Simulation summary

[PBEsol] Al2PO5 in P-1: volume of the conventional unit cell (Z = 2) = 156.3 Å³, volume per atom = 9.766 Å³
[HSE06] In2Ba3O5Se in P4/mmm: volume of the conventional unit cell = 208.0 Å³, number of atoms in the cell = 11
[r2SCAN] Y-Co-Al compound YCoAl in Pnma: volume of the conventional unit cell (12 atoms) = 215.4 Å³
[PBEsol] HgPb4S3Se2 in I4/mmm: volume of the conventional unit cell (20 atoms) = 519.9 Å³, volume per atom = 26.00 Å³